Simulation summary

[r2SCAN meta-GGA] Na2Sb (space group P-62m, hexagonal): width of the transparency window above the lowest plasmon = 0.34 eV, hyperbolic window width ΔE = 2.15 eV, CIELAB chroma C*ab = 25, lightness L* = 75, a* value = -9, CIE b* = 24
[r²SCAN+rVV10] BaCu2P2 (space group I4/mmm): width of the transparency window above the lowest plasmon = 0.00 eV, hyperbolic window width ΔE = 0.06 eV, CIELAB chroma C*ab = 9, lightness L* = 54, a* value = 5, CIE b* = -8